According to PET-OMAD-S (machine-learned potential), Ga4AlAs3N2 (C2) (at 16 GPa) has a lowest zone-center optical phonon frequency (negative if imaginary) of 101.2 cm⁻¹. At the r2SCAN meta-GGA level, hafnium boride (Hf3B4) (Immm) shows an intrinsic resistivity at 300 K of 14.0 μΩ-cm. At the r2SCAN+rVV10 level, the TaAs(101)/BaTe2(101) interface, lattice match 4 (remark: this method failed a lab check: work of separation) shows an interface separation energy of 2.24 J m-2. At the r2SCAN+rVV10 with HSE06 band edges level, Vac_{Te} in rocksalt strontium telluride (Fm-3m) (remark: further charges may be stable) shows a number of singly occupied orbitals in the +2 charge state of 0.00, a number of singly occupied orbitals in the +1 charge state of 1 and a number of singly occupied orbitals in the 0 charge state of 0.00. At the HSE06 + spin-orbit coupling level, conduction electrons in iridium bismuth arsenide (IrBiAs) (P2_1/c) shows a thermopower S with 1e+18 carriers/cm³ at 300 K of -429 μV/K, a thermopower S with 1e+19 carriers/cm³ at 300 K of -235 μV/K, a thermopower S with 1e+20 carriers/cm³ at 300 K of -76 μV/K and a thermopower S with 1e+21 carriers/cm³ at 300 K of -36 μV/K. At the HSE06 hybrid DFT level, AgNO2 (silver nitrite) (C2) shows a calculated E_g of 2.75 eV. According to DFT (PBEsol), ScWRu (Imma) has a density of states within about 0.2 eV of the Fermi energy of 0.780 states/eV per atom. At the r2SCAN meta-GGA level, TaNbPdPt intermetallic (P4mm) shows an occupation n_5d per Pt atom of 8.9 and an occupied Pt 5d band center relative to the Fermi level of -4.09 eV. According to r2SCAN with HSE06 band edges, Na_{Al} in sapphire (aluminium oxide) (in the growth that favours it most) (remark: further charges may be stable) has a defect formation energy ΔH_D,q (q = -1, E_F = E_V) of 6.09 eV and a defect formation energy ΔH_D,q (q = -2, E_F = E_V) of 8.62 eV. At the r2SCAN+rVV10 level, rubidium mercury iodide (RbHgI) (P4/nmm) shows a valence-band separation E_v1 − E_v2 of 0.48 eV. At the r2SCAN meta-GGA level, TiFe2Zn intermetallic (P4/mmm) shows a V_zz(Zn) of 0.31 ×10²¹ V/m², an electric field gradient asymmetry η at the zinc nucleus of 0.00, a magnitude of e²qQ/h at the Zn site of 0.902 MHz and a highest NQR transition frequency for Zn of 0.271 MHz. According to a dielectric-dependent hybrid + spin-orbit coupling, β-AlGaO3/β-Al0.75Ga1.25O3 on β-Al0.25Ga1.75O3(010) has a ΔE_c (β-Al0.75Ga1.25O3 relative to β-AlGaO3) of -0.322 eV, a calculated band gap E_g of β-AlGaO3 of 6.194 eV and a calculated band gap E_g of β-Al0.75Ga1.25O3 of 5.848 eV. According to r2SCAN meta-GGA, Ca3CTe (C2/m) has a magnetization M of 0.00 μB/atom. At the r2SCAN meta-GGA level, the (0001) surface of Cs3Au3Bi2 (R-3m) (remark: may be polar) shows a γ_surf of 0.25 J m-2. At the r2SCAN meta-GGA level, Na4AuSn intermetallic (Fmmm) shows a calculated E_g of 0.00 eV. At the DFT (PBEsol) level, MgCd2Zn3O6 (P31m) shows a formation energy from the elements of -1.49 eV atom⁻¹. According to r2SCAN meta-GGA, FeAl2Se3S (P1) (at 300 K) has a frequency at 50% cumulative lattice thermal conductivity for 100 nm grains of 52 cm⁻¹ and a frequency at 90% cumulative lattice thermal conductivity for 100 nm grains of 113 cm⁻¹. According to HSE06 hybrid DFT, lanthanum vanadium oxide (LaV3O6) (C2/m) has a magnetization M of 0.00 μB/atom. At the r2SCAN+U level, thallium manganese chromium fluoride (Tl2MnCrF6) (I4/mmm) shows a volume of 15.4 Å³/atom. At the r2SCAN+U level, francium cobalt oxide (FrCoO2) (Cmcm) shows a mean Bader basin volume V_Bader of Fr of 41.9 Å^3, a mean Bader basin volume V_Bader of Co of 13.3 Å^3 and a mean Bader basin volume V_Bader of O of 16.6 Å^3. According to r2SCAN meta-GGA, indium vanadium oxide (InV3O9) (C2/c) has a frequency of the highest polar LO mode of 1044 cm⁻¹. At the r2SCAN meta-GGA level, ordered Sr0.5Ca0.5Ag (Amm2) (remark: metallic, and in good metals electrons carry most of the heat) shows a κ_e (Wiedemann–Franz, 300 K) of 53 W/mK, a ratio of bulk modulus to shear modulus of 2.21, a longitudinal wave speed c_L of 3.33 km/s, a transverse speed of sound of 1.77 km/s, a mean sound velocity v_m of 1.97 km/s, a Debye characteristic temperature of 191 K and a minimum lattice thermal conductivity κ_min of 0.40 W/mK. According to r2SCAN+rVV10, KCdAs (P4/nmm) has a mean Bader basin volume V_Bader of K of 22.7 Å^3, a mean Bader basin volume V_Bader of Cd of 20.8 Å^3 and a mean Bader basin volume V_Bader of As of 37.3 Å^3. At the r2SCAN+rVV10 level, Pm-3m Ni3Ge(100) on Cmc21 Ca3Ti2O7(100) (remark: this method failed a lab check: work of separation) shows an interface separation energy of 1.56 J m-2.